trigonal LaGaIrO6 in P-31c; r²SCAN; CV at 50 K 33.3 J/(mol K); CV at 100 K 74.7 J/(mol K); CV at 200 K 137.7 J/(mol K); CV at 298 K 172.8 J/(mol K); CV at 600 K 208.8 J/(mol K); CV at 1000 K 218.7 J/(mol K)